Simulation summary

Crystal  Symmetry  Method  Result
cation-ordered rocksalt trilithium niobate  -  r2SCAN+rVV10  cell volume V 585.6 Å³; number of formula units Z 8
Ag2GeIn  #225  GGA-PBE  unit cell volume (16 atoms) 322.6 Å³; volume per atom 20.16 Å³
Ca2Mn2O5  Pbam  r2SCAN+U  conventional cell volume 206.1 Å³; number of formula units Z 2
MoPt2-type Pt2V  -  r²SCAN  volume of the unit cell 87.30 Å³; number of atoms in the cell 6; volume per atom 14.55 Å³
Na2ZnTiTe4  I-4  GGA-PBEsol  unit cell volume 544.3 Å³; number of formula units Z 2
CF16Zn6  #217  r²SCAN  conventional cell volume (Z = 2) 1054 Å³; volume per atom 22.92 Å³
AlAuCs2H6  #8  PET-OMat-S (machine-learned potential)  unit-cell volume 447.2 Å³; number of formula units Z 2
tungsten digermanide  #180  SCAN  unit cell volume (Z = 3) 133.2 Å³